r2SCAN+rVV10 predicts that Cl$_{6}$Tl$_{4}$Zn (space group Pmn2$_{1}$) has a volume of the conventional unit cell of 620.8 Å³ and a number of atoms in the cell of 22.